Calculated properties

crystal; space group; case; theory; result
HfZr2C2; R-3m; at the lattice parameters of HfTi2C2; LAK; calculated band gap E_g 0.00 eV
Pd3Au2Sn8; Cmmm; -; r²SCAN; "mean Pd Bader volume 19.9 Å3; mean Au Bader volume 25.0 Å3; mean Sn Bader volume 23.4 Å3"